Computed values

Compound; Symmetry; Theory; Onset of direct absorption at 1 per μm [eV]; Calculated onset above band gap [eV]; Onset of direct absorption at 10 per μm [eV]; Direct absorption at 589 nm [per μm]; Efficiency of an ideal solar cell 0.5 μm thick by direct absorption [%]
PbSiO3; P2/c; r2SCAN shifted to the HSE06 gap; 4.64; 0.41; 5.17; 0.00; 0.0
C10H9N; P21/c; r2SCAN+rVV10 shifted to the HSE06 gap; 3.72; 0.03; 3.92; 0.00; 0.5
tetragonal Br5Cs2FPa; I4mm; r2SCAN+rVV10 shifted to the HSE06 gap; 4.42; 1.10; 6.39; 0.00; 0.1
rhombohedral indium vanadium fluoride (In3V2F9); R-3c; r2SCAN+U shifted to the HSE06 gap; 3.36; 0.03; 5.46; 0.00; 0.6
monoclinic C9H14Cl6N2O4; P2_1; r2SCAN+rVV10 shifted to the HSE06 gap; 5.76; 0.11; 6.47; 0.00; 0.0
monoclinic FOSb; P2_1/c; r2SCAN+rVV10 shifted to the HSE06 gap; 4.53; 0.13; 4.72; 0.00; 0.0
tetragonal rubidium lead bromide (RbPb2Br5); I4/mcm; r2SCAN shifted to the HSE06 gap+SOC; 3.39; 0.18; 3.61; 0.00; 1.7
triclinic calcium silver fluoride (Ca2AgF6); P-1; r2SCAN shifted to the HSE06 gap; 3.05; 0.17; 4.72; 0.00; 3.0
monoclinic bismuth zinc tin oxide (Bi2ZnSnO6); P2_1/c; r2SCAN shifted to the HSE06 gap; 4.14; 0.11; 4.29; 0.00; 0.0
trigonal potassium sodium protactinium chloride (KNaPaCl6); P-31c; r2SCAN+rVV10 shifted to the HSE06 gap; 4.90; 1.42; 5.06; 0.00; 0.1
trigonal CaO6TeTi; P312; r2SCAN shifted to the HSE06 gap; 4.68; 0.38; 5.14; 0.00; 0.0
Ca3UN4; P2/c; r2SCAN shifted to the HSE06 gap; 3.12; 0.24; 3.50; 0.00; 3.7